According to r2SCAN with HSE06's opening, amorphous SiO2/largely crystalline HfO2 with an oxide layer of 75% C and 25% La (remark: a learned potential made the glass) has a calculated slab gap of 4.748 eV.